[HSE06 with spin–orbit coupling] triclinic AlGaMgSeTe3 (space group P1), electron carriers: Seebeck coefficient at 900 K (doping 1e+18 per cm³) = -581 μV/K, Seebeck coefficient at 900 K (doping 1e+19 per cm³) = -386 μV/K, Seebeck coefficient at 900 K (doping 1e+20 per cm³) = -208 μV/K, Seebeck coefficient at 900 K (doping 1e+21 per cm³) = -87 μV/K
[DFT (r2SCAN)] tetragonal Al2CoCr (1 1 0) (space group P4/mmm): work function = 4.6 eV
[r2SCAN+rVV10 with HSE06 band edges] orthorhombic perovskite BaTiO3(100)/orthorhombic Sr3Sn2O7(100) stack: valence offset (film less substrate) = 0.33 eV, conduction offset (film less substrate) = -0.28 eV
[r2SCAN with spin–orbit coupling] monoclinic GeNi2Pt6 (space group C2/m): spin magnetisation = 0.24 T
[DFT (r2SCAN)] La2Pt6Si (space group P-3m1): states at Fermi level with spin-orbit coupling = 0.39 per eV per atom, cohesive energy with spin-orbit coupling = 5.84 eV/atom
[DFT (r2SCAN)] Ba4AuN (space group Cmcm): elastic constant (C44) = 8.5 GPa, elastic constant (C55) = 8.8 GPa, elastic constant (C66) = 4.9 GPa
[r2SCAN+rVV10] tetragonal Fe2InTi3 (space group P4/mmm): volume = 15 Å³/atom
[hybrid DFT (HSE06)] hexagonal Ba6BiCdSb (space group P-6): density of states within about 0.2 eV of the Fermi level = 0.396 states/eV per atom
[r2SCAN+rVV10] cubic SiGe(110)/bixbyite Gd2O3(110) interface: work of separation = 1.90 J/m², shortest distance across = 1.68 Å, interface dipole = 2.65 eV
[DFT (r2SCAN)] monoclinic GaHf2Si (space group P21/m): field gradient Vzz (Ga) = -3.27 ×10²¹ V/m², field gradient's asymmetry (Ga) = 0.72, quadrupole coupling size (Ga) = 13.5 MHz, highest NQR line (Ga) = 7.33 MHz, field gradient Vzz (Si) = -1.45 ×10²¹ V/m², field gradient's asymmetry (Si) = 0.38
[DFT (r2SCAN)] orthorhombic S2Sc3Si (space group Immm): product of λ and the phonons' mean square energy in r2SCAN, with any correction for spin-orbit coupling = 208 meV², logarithmic mean energy of the phonons that couple in r2SCAN, with any correction for spin-orbit coupling = 26.8 meV
[DFT-PBEsol] trigonal CdI6InRb (space group P312): calculated band gap = 1.8 eV
[HSE06+BSE] gamma-glycine (C2H5NO2) (space group P31): binding energy of the lowest direct exciton = 3.398 eV, energy of the lowest bright exciton = 5.940 eV, refractive index at 589 nm with excitons = 1.662
[DFT (r2SCAN)] tetragonal AlFeZn2 (space group I4/mmm) (remark: metallic, and in good metals electrons carry most of the heat): bulk over shear modulus = 1.89, longitudinal sound speed = 5.49 km/s, transverse sound speed = 3.06 km/s, mean sound speed = 3.40 km/s, Debye temperature = 430 K, minimum lattice thermal conductivity = 1.2 W/(m K)
[DFT-PBE] cubic Fe5O12Tb3 (space group Ia-3d): bulk modulus = 147 GPa
[DFT (r2SCAN)] paracelsian (Al2BaO8Si2), at 300 K: frequency below which heat is carried in 100 nm grains (50%) = 61 cm-1, frequency below which heat is carried in 100 nm grains (90%) = 349 cm-1